Within r²SCAN shifted to the HSE06 gap, Dy3Li4PmSe8 in R-3m (remark: 4f levels left out) is found to have a calculated optical absorption onset relative to Eg of 1.06 eV, a direct absorption onset at α = 10 μm⁻¹ of 3.42 eV, an optical absorption coefficient for vertical transitions at a wavelength of 589 nm of 0.00 per μm and a limiting efficiency of a 0.5-micrometre-thick solar cell based on the direct absorption spectrum of 2.3 %.

Within HSE06, a Sm dopant on an Ag site in delafossite silver aluminate in R-3m (remark: further charges may be stable; 4f levels left out) is found to have a double donor level (+/2+) above Ev of 2.03 eV, a double donor level (+/2+) below Ec of 0.78 eV, a donor level (0/+) above Ev of 2.59 eV and a donor ionization energy (0/+) of 0.21 eV.

Within r2SCAN, ordered Rh2As0.5P0.5 in R-3m is found to have a wavelength of the dip in reflectivity of 410 nm and a dip reflectance of 34 %.

ZrFe4Si2 in Pnnm was studied in r²SCAN + spin-orbit coupling, where its MAE density equals 0.59 MJ/m³, its MCA energy equals 0.086 meV per magnetic atom, its magnetic anisotropy field HK equals 1.3 T, its κ (magnetic hardness) equals 0.75, its theoretical (BH)_max equals 263 kJ/m³ and its spin-only magnetisation equals 1.15 T.